Simulation summary

Compound	Symmetry	Method	Formation enthalpy [eV/atom]
2H delafossite silver aluminate	-	r2SCAN	-2.17
CaCoLaO4	I4mm	r2SCAN+U	-2.73
HfMn3Pd12	P4/mmm	r2SCAN	-0.50
Cu2LiP2Y	P-3m1	r2SCAN	-0.91